[DFT (r2SCAN)] Ca₁₄Si₁₉ in #167: Ca-3d N(E_F) per eV per Ca atom = 0.23, Si-3p N(E_F) per eV per Si atom = 0.13
[DFT (r2SCAN)] Pd2PtBi2 in R-3m: Pd-4d N(E_F) per eV per Pd atom = 0.28, Pt-5d N(E_F) per eV per Pt atom = 0.27, Bi-6s N(E_F) per eV per Bi atom = 0.061, Bi-6p N(E_F) per eV per Bi atom = 0.45
[DFT (r2SCAN)] C14 Laves phase KAg₂: Ag-4d N(E_F) per eV per Ag atom = 0.023
[DFT (r2SCAN)] Ba₂Mg₁₂Zn₅ in #166: Ba-5d N(E_F) per eV per Ba atom = 1.35, Zn-3d N(E_F) per eV per Zn atom = 0.005
[DFT (r2SCAN)] CuAg2In4 in C2/m: Cu-3d N(E_F) per eV per Cu atom = 0.076, Ag-4d N(E_F) per eV per Ag atom = 0.053, In-5s N(E_F) per eV per In atom = 0.11, In-5p N(E_F) per eV per In atom = 0.41
[DFT (r2SCAN)] ZrRh₂Pt in #123: Zr-4d N(E_F) per eV per Zr atom = 0.26, Rh-4d N(E_F) per eV per Rh atom = 0.73, Pt-5d N(E_F) per eV per Pt atom = 0.42
[DFT (r2SCAN)] Ti5CuBi3 in P63/mcm: Ti-3d N(E_F) per eV per Ti atom = 0.84, Cu-3d N(E_F) per eV per Cu atom = 0.15, Bi-6s N(E_F) per eV per Bi atom = 0.007, Bi-6p N(E_F) per eV per Bi atom = 0.056
[DFT (r2SCAN)] Ca₃Ni₂Ga₃ in #63: Ca-3d N(E_F) per eV per Ca atom = 0.29, Ni-3d N(E_F) per eV per Ni atom = 0.42, Ga-4s N(E_F) per eV per Ga atom = 0.035, Ga-4p N(E_F) per eV per Ga atom = 0.54
[DFT (r2SCAN)] bcc Zr: Zr-4d N(E_F) per eV per Zr atom = 1.48
[DFT (r2SCAN)] Ni₃S₄ in #12: Ni-3d N(E_F) per eV per Ni atom = 0.43, S-3p N(E_F) per eV per S atom = 0.49
[DFT (r2SCAN)] FeNi₆Cu in #187: Fe-3d N(E_F) per eV per Fe atom = 0.22, Ni-3d N(E_F) per eV per Ni atom = 0.64, Cu-3d N(E_F) per eV per Cu atom = 0.18
[DFT (r2SCAN)] Ta₅Ru₆Ga in #71: Ta-5d N(E_F) per eV per Ta atom = 0.85, Ru-4d N(E_F) per eV per Ru atom = 0.69, Ga-4s N(E_F) per eV per Ga atom = 0.037, Ga-4p N(E_F) per eV per Ga atom = 0.12
[r2SCAN+rVV10] Eu₂GaI in #11: Eu-5d N(E_F) per eV per Eu atom = 0.36, Eu-4f N(E_F) per eV per Eu atom = 0.40, Ga-4s N(E_F) per eV per Ga atom = 0.004, Ga-4p N(E_F) per eV per Ga atom = 0.30, I-5p N(E_F) per eV per I atom = 0.018
[DFT (r2SCAN)] Ca₂Pt₂ZnIn₃ in #8: Ca-3d N(E_F) per eV per Ca atom = 0.32, Pt-5d N(E_F) per eV per Pt atom = 0.19, Zn-3d N(E_F) per eV per Zn atom = 0.010, In-5s N(E_F) per eV per In atom = 0.059, In-5p N(E_F) per eV per In atom = 0.52
[DFT (r2SCAN)] CoCrN₂ in #160: Co-3d N(E_F) per eV per Co atom = 0.67, Cr-3d N(E_F) per eV per Cr atom = 0.50, N-2p N(E_F) per eV per N atom = 0.23
[DFT (r2SCAN)] NiIr₂Ge₃ in #167: Ni-3d N(E_F) per eV per Ni atom = 0.39, Ir-5d N(E_F) per eV per Ir atom = 0.40, Ge-4s N(E_F) per eV per Ge atom = 0.044, Ge-4p N(E_F) per eV per Ge atom = 0.29
[DFT (r2SCAN)] Ni3IrSb8 in P2/m: Ni-3d N(E_F) per eV per Ni atom = 0.32, Ir-5d N(E_F) per eV per Ir atom = 0.26, Sb-5s N(E_F) per eV per Sb atom = 0.047, Sb-5p N(E_F) per eV per Sb atom = 0.29
[DFT (r2SCAN)] Pt2Si in P-62m: Pt-5d N(E_F) per eV per Pt atom = 0.13, Si-3p N(E_F) per eV per Si atom = 0.18
[r2SCAN+rVV10] Ba₂AsTe₄ in #11: Ba-5d N(E_F) per eV per Ba atom = 0.036, As-4s N(E_F) per eV per As atom = 0.073, As-4p N(E_F) per eV per As atom = 0.10, Te-5s N(E_F) per eV per Te atom = 0.006, Te-5p N(E_F) per eV per Te atom = 0.19
[DFT (r2SCAN)] PtIn in #12: Pt-5d N(E_F) per eV per Pt atom = 0.27, In-5s N(E_F) per eV per In atom = 0.060, In-5p N(E_F) per eV per In atom = 0.26
[DFT (r2SCAN)] NiPd₂Pt₆ in #12: Ni-3d N(E_F) per eV per Ni atom = 1.30, Pd-4d N(E_F) per eV per Pd atom = 0.94, Pt-5d N(E_F) per eV per Pt atom = 1.12
[DFT (r2SCAN)] CaZrFe2Si2C in Cm: Ca-3d N(E_F) per eV per Ca atom = 0.22, Zr-4d N(E_F) per eV per Zr atom = 0.50, Fe-3d N(E_F) per eV per Fe atom = 0.63, Si-3p N(E_F) per eV per Si atom = 0.14, C-2p N(E_F) per eV per C atom = 0.098
[DFT (r2SCAN)] Pd₂AgGa₈ in #12: Pd-4d N(E_F) per eV per Pd atom = 0.15, Ag-4d N(E_F) per eV per Ag atom = 0.066, Ga-4s N(E_F) per eV per Ga atom = 0.085, Ga-4p N(E_F) per eV per Ga atom = 0.20
[DFT (r2SCAN)] Co₅Ir in #38: Co-3d N(E_F) per eV per Co atom = 0.72, Ir-5d N(E_F) per eV per Ir atom = 0.70
[DFT (r2SCAN)] Ta₃Cr₈Ga in #156: Ta-5d N(E_F) per eV per Ta atom = 0.28, Cr-3d N(E_F) per eV per Cr atom = 0.59, Ga-4s N(E_F) per eV per Ga atom = 0.020, Ga-4p N(E_F) per eV per Ga atom = 0.058
[DFT (r2SCAN)] La₂MgPd₄Sb₃ in #115: La-5d N(E_F) per eV per La atom = 0.82, La-4f N(E_F) per eV per La atom = 0.11, Pd-4d N(E_F) per eV per Pd atom = 0.22, Sb-5s N(E_F) per eV per Sb atom = 0.027, Sb-5p N(E_F) per eV per Sb atom = 0.37
[r2SCAN+rVV10] BaSr2Al2Sb4 in C2/m: Ba-5d N(E_F) per eV per Ba atom = 0.017, Sr-4d N(E_F) per eV per Sr atom = 0.029, Al-3p N(E_F) per eV per Al atom = 0.030, Sb-5s N(E_F) per eV per Sb atom = 0.005, Sb-5p N(E_F) per eV per Sb atom = 0.055
[DFT (r2SCAN)] TiCr₃Pd₁₂ in #123: Ti-3d N(E_F) per eV per Ti atom = 0.70, Cr-3d N(E_F) per eV per Cr atom = 1.50, Pd-4d N(E_F) per eV per Pd atom = 0.85
[DFT (r2SCAN)] CrPd₆Zn₅ in #65: Cr-3d N(E_F) per eV per Cr atom = 0.65, Pd-4d N(E_F) per eV per Pd atom = 0.12, Zn-3d N(E_F) per eV per Zn atom = 0.006
[DFT (r2SCAN)] MnRuPtAl in #216: Mn-3d N(E_F) per eV per Mn atom = 0.29, Ru-4d N(E_F) per eV per Ru atom = 0.61, Pt-5d N(E_F) per eV per Pt atom = 0.14, Al-3p N(E_F) per eV per Al atom = 0.12
[r2SCAN+rVV10] NiPt₂Te₆ in #12: Ni-3d N(E_F) per eV per Ni atom = 0.37, Pt-5d N(E_F) per eV per Pt atom = 0.17, Te-5s N(E_F) per eV per Te atom = 0.010, Te-5p N(E_F) per eV per Te atom = 0.32
[r2SCAN+rVV10] MgZnBi in C2/m: Zn-3d N(E_F) per eV per Zn atom = 0.003, Bi-6s N(E_F) per eV per Bi atom = 0.010, Bi-6p N(E_F) per eV per Bi atom = 0.21